When hexagonal Ta$_7$B$_2$C$_6$ [P6$_3$/mmc, No. 194] is calculated with r2SCAN, the magnetic moment is 0.00 μB per formula unit.
We ran HSE06 on SrTeO3 [C2/m] and found that its total magnetic moment is 0.00 μB/formula unit.
We ran r2SCAN on cubic AcRu$_4$P$_{12}$ [Im$\bar{3}$, No. 204] and found that its magnetic moment is 0.00 μB/formula unit.
When hexagonal FeRhGe [P$\bar{6}$2m, No. 189] is calculated with PBEsol, the total magnetic moment is 2.90 μB/formula unit.